DFT results

| crystal | symmetry | method | result |
|---|---|---|---|
| Ca2RuIr3Ga4 | P-4m2, tetragonal | r2SCAN | minimum iridium–gallium bond distance d_min 2.47 angstrom; minimum ruthenium–gallium bond distance d_min 2.48 angstrom; minimum calcium–ruthenium bond distance d_min 3.20 angstrom |
| Ti4MnPd15 | P4/mmm, tetragonal | r2SCAN | minimum titanium–palladium bond distance d_min 2.66 angstrom; closest Pd–Pd contact distance 2.74 angstrom; minimum manganese–palladium bond distance d_min 2.75 angstrom |
| LiTmSn | P63mc, hexagonal | r2SCAN | minimum lithium–tin bond distance d_min 2.68 angstrom; minimum lithium–thulium bond distance d_min 3.07 angstrom |
| C10H14N4O4S | Fdd2, orthorhombic | r2SCAN+rVV10 | minimum hydrogen–nitrogen bond distance d_min 1.02 angstrom; minimum carbon–hydrogen bond distance d_min 1.08 angstrom; minimum carbon–nitrogen bond distance d_min 1.33 angstrom; minimum oxygen–sulfur bond distance d_min 1.49 angstrom |
| SrCuZnF6 | C2, monoclinic | r2SCAN | minimum copper–fluorine bond distance d_min 1.87 angstrom; minimum zinc–fluorine bond distance d_min 1.96 angstrom; minimum strontium–fluorine bond distance d_min 2.43 angstrom |
| LaAgHg | P-6m2, hexagonal | r2SCAN | minimum silver–mercury bond distance d_min 2.84 angstrom; minimum lanthanum–silver bond distance d_min 3.37 angstrom |
| CuCr2WO8 | Cmmm | r2SCAN+U | minimum chromium–oxygen bond distance d_min 1.84 angstrom; minimum tungsten–oxygen bond distance d_min 1.90 angstrom; minimum copper–oxygen bond distance d_min 2.02 angstrom |
| RbUO2(AsO4) | C2/c, monoclinic | r2SCAN | minimum arsenic–oxygen bond distance d_min 1.68 angstrom; minimum uranium–oxygen bond distance d_min 1.80 angstrom; minimum rubidium–oxygen bond distance d_min 2.90 angstrom |
| RbK2OBr | P4/mmm, tetragonal | r2SCAN+rVV10 | minimum potassium–oxygen bond distance d_min 2.58 angstrom; minimum rubidium–oxygen bond distance d_min 2.72 angstrom; minimum rubidium–bromine bond distance d_min 3.64 angstrom |
| molybdenum(IV) oxide | Fm-3m, cubic | r2SCAN+U | minimum molybdenum–oxygen bond distance d_min 2.14 angstrom |
| CsReH2Cl8 | P-1 | r2SCAN+rVV10 | minimum hydrogen–chlorine bond distance d_min 1.31 angstrom; minimum rhenium–chlorine bond distance d_min 2.30 angstrom; minimum cesium–chlorine bond distance d_min 3.55 angstrom |
| CoVS3 | P21/m, monoclinic | r2SCAN+rVV10 | minimum cobalt–sulfur bond distance d_min 2.21 angstrom; minimum vanadium–sulfur bond distance d_min 2.33 angstrom |
| HfTi2N | Cmmm, orthorhombic | r2SCAN | minimum titanium–nitrogen bond distance d_min 2.05 angstrom; minimum hafnium–nitrogen bond distance d_min 2.30 angstrom |
| Rb2NaAsF6 | Fm-3m, cubic | r2SCAN | minimum arsenic–fluorine bond distance d_min 2.06 angstrom; minimum sodium–fluorine bond distance d_min 2.26 angstrom; minimum rubidium–fluorine bond distance d_min 3.05 angstrom |
| La2NiRh4Sn3 | P-4m2, tetragonal | r2SCAN | minimum nickel–rhodium bond distance d_min 2.60 angstrom; minimum rhodium–tin bond distance d_min 2.60 angstrom; minimum lanthanum–rhodium bond distance d_min 3.31 angstrom |
| La3PoI7 | P3m1, trigonal | r2SCAN+rVV10 | minimum lanthanum–iodine bond distance d_min 3.18 angstrom; minimum lanthanum–polonium bond distance d_min 3.19 angstrom |